Simulation summary

Calculations on InMg3O4 (Pm-3m) with DFT-r2SCAN yield a shear modulus of 77 GPa and a Young modulus of 198 GPa. With DFT-r2SCAN, we obtain for Ga2Ir3Pr (P6/mmm) a shear modulus of 93 GPa and a Young modulus of 240 GPa. Calculations on Pt6MgY (P4/mmm) with DFT-r2SCAN yield a shear modulus of 75.8 GPa, a Young modulus of 201 GPa, a Poisson's coefficient ν of 0.33, a density of 16.5 g/cc, an inverse volume compressibility of 195 GPa and a universal anisotropy of 0.32. Calculations on Sn2Ca (R-3m) with DFT-r2SCAN yield a shear modulus of 28.7 GPa, a Young modulus of 69.8 GPa, a Poisson's coefficient ν of 0.22, a density of 4.88 g/cc, an inverse volume compressibility of 41.0 GPa and a universal anisotropy of 0.03. Calculations on kesterite-type ZnCu2SiSe4 with DFT-r2SCAN yield a shear modulus of 31.8 GPa, a Young modulus of 83.0 GPa, a Poisson's coefficient ν of 0.31, a density of 5.27 g/cc, an inverse volume compressibility of 71.3 GPa and a universal anisotropy of 0.73. Experiment gives ZnCu2SiSe4 (orthorhombic wurtz-stannite, Pmn21) a density of 5.25 g/cm³ (calculated from X-ray cell). Calculations on KSbSe2 (P-1) with r2SCAN+rVV10 yield a shear modulus of 11 GPa and a Young modulus of 28 GPa. With DFT-r2SCAN, we obtain for SnAg2SrS4 (I222) a shear modulus of 15.3 GPa, a Young modulus of 40.8 GPa, a Poisson's coefficient ν of 0.34, a density of 4.75 g/cc, an inverse volume compressibility of 39.1 GPa and a universal anisotropy of 0.62. With DFT-r2SCAN, we obtain for Pd4Ca2As3 (I-4m2) a shear modulus of 24.8 GPa, a Young modulus of 68.7 GPa, a Poisson's coefficient ν of 0.38, a density of 6.83 g/cc, an inverse volume compressibility of 97.6 GPa and a universal anisotropy of 0.27. With DFT-r2SCAN, we obtain for SnCuNd (P63mc) a shear modulus of 47.1 GPa, a Young modulus of 117 GPa, a Poisson's coefficient ν of 0.24, a density of 7.78 g/cc, an inverse volume compressibility of 73.7 GPa and a universal anisotropy of 0.73. Calculations on BaAlSiF (P4/nmm) with DFT-r2SCAN yield a shear modulus of 30.9 GPa, a Young modulus of 78.1 GPa, a Poisson's coefficient ν of 0.26, a density of 4.02 g/cc, an inverse volume compressibility of 54.5 GPa and a universal anisotropy of 0.23. Calculations on Mo7Nb9 (Pm-3m) with DFT-r2SCAN yield a shear modulus of 69.6 GPa, a Young modulus of 189 GPa, a Poisson's coefficient ν of 0.36, a density of 9.30 g/cc, an inverse volume compressibility of 218 GPa and a universal anisotropy of 0.86. Calculations on Zr4SiC3 (P63/mmc) with DFT-r2SCAN yield a shear modulus of 134 GPa, a Young modulus of 324 GPa, a Poisson's coefficient ν of 0.21, a density of 6.06 g/cc, an inverse volume compressibility of 186 GPa and a universal anisotropy of 0.04. Calculations on OsCeRa2O6 (Fm-3m) with r2SCAN+U yield a shear modulus of 65 GPa and a Young modulus of 170 GPa. Calculations on MoW2Ti2ScC6 (P63/mmc) with DFT-r2SCAN yield a shear modulus of 208 GPa and a Young modulus of 508 GPa. With DFT-r2SCAN, we obtain for V2Mn3 (I4/mmm) a shear modulus of 79.9 GPa, a Young modulus of 188 GPa, a Poisson's coefficient ν of 0.18, a density of 6.45 g/cc, an inverse volume compressibility of 96.5 GPa and a universal anisotropy of 0.12. With DFT-r2SCAN, we obtain for ZnSb2O6 (P-31m) a shear modulus of 58.4 GPa, a Young modulus of 154 GPa, a Poisson's coefficient ν of 0.32, a density of 6.42 g/cc, an inverse volume compressibility of 133 GPa and a universal anisotropy of 1.3. When ZnSb2O6 (tetragonal, C4 type, P42/mnm) is measured, the density is 6.75 g/cm³. With DFT-r2SCAN, we obtain for Al5V4 (C2/m) a shear modulus of 85.2 GPa, a Young modulus of 206 GPa, a Poisson's coefficient ν of 0.21, a density of 4.24 g/cc, an inverse volume compressibility of 117 GPa and a universal anisotropy of 1.1. With DFT-r2SCAN, we obtain for Ca2Ni9Ga (Cmmm) a shear modulus of 67 GPa and a Young modulus of 173 GPa. With DFT-r2SCAN, we obtain for MgSbF5 (P21/c) a shear modulus of 29 GPa and a Young modulus of 73 GPa. Calculations on In3Pt2TiY2 (Amm2) with DFT-r2SCAN yield a shear modulus of 42.5 GPa, a Young modulus of 111 GPa, a Poisson's coefficient ν of 0.31, a density of 9.24 g/cc, an inverse volume compressibility of 96.0 GPa and a universal anisotropy of 0.36. Calculations on D022 Al3Ti with DFT-r2SCAN yield a shear modulus of 97.5 GPa and a Young modulus of 228 GPa. Experimentally, it has a shear modulus of 93 GPa (tI8, polycrystal, average of single-crystal constants) and a Young's modulus of 220 GPa (nanoindentation). With DFT-r2SCAN, we obtain for Al4CdAs4Se (R3m) a shear modulus of 37 GPa and a Young modulus of 94 GPa. Calculations on PdNdAs (P63/mmc) with DFT-r2SCAN yield a shear modulus of 43.5 GPa, a Young modulus of 115 GPa, a Poisson's coefficient ν of 0.32, a density of 8.39 g/cc, an inverse volume compressibility of 101 GPa and a universal anisotropy of 0.19. With r2SCAN+rVV10, we obtain for BiO(IO3) (Pca21) a shear modulus of 37.7 GPa, a Young modulus of 95.3 GPa, a Poisson's coefficient ν of 0.27, a density of 7.52 g/cc, an inverse volume compressibility of 67.3 GPa and a universal anisotropy of 0.09.